Simulation summary

Compound & Space group & System & Functional & Result \\
\hline
Ra2SrF6 & P-3m1 & - & HSE06 & formation energy -3.94 eV per atom \\
orthorhombic KCuZrSe$_{3}$ (potassium copper zirconium selenide) & Cmcm & - & r²SCAN+rVV10 & net magnetic moment 0.00 μB per atom \\
2H-WTe2 & P63/mmc & sheet, 1 layer & optB86b-vdW & surface ionization energy 4.86 eV \\
tetragonal BaAcTe$_{4}$ (barium actinium telluride) & P4mm & - & r²SCAN+rVV10 & volume 35.5 Å³ per atom \\
orthorhombic Co$_{2}$IrPd$_{2}$ intermetallic & Immm & double counting: fixed, kelvin: 600 & PBEsol+DMFT at 600 K with a fixed double counting, paramagnetic & paramagnet's gap by DMFT 0.0 eV; mass enhancement by DMFT 2.2; electronic heat capacity coefficient γ by DMFT, per formula unit 46.8 mJ/(mol K²); paramagnet's largest lasting local moment along one axis by DMFT 1.0 μB; largest instantaneous local moment along one axis by DMFT 1.74 μB \\
hcp hafnium & - & pressurized to 4 GPa & revPBE & lowest optical phonon at the zone centre (negative if imaginary) 81.68 cm⁻¹ \\
rhombohedral MgNiTi$_{2}$O$_{6}$ (magnesium nickel titanium oxide) & R3 & - & PBEsol, harmonic & top of the phonon spectrum by PBEsol 737 cm⁻¹; most imaginary phonon (negative, or 0 if there is none) by PBEsol 0 cm⁻¹; lowest optical phonon at Γ (negative if imaginary) by PBEsol 212 cm⁻¹ \\
triclinic SiS$_{2}$OF$_{6}$ & P1 & - & r²SCAN+rVV10 & calculated least direct gap 3.51 eV \\